Simulation summary

Al3Ga4N4P3 in Imm2, +4.5% [010] uniaxial strain by DFT-r2SCAN → computed minimum direct band gap 0.332 eV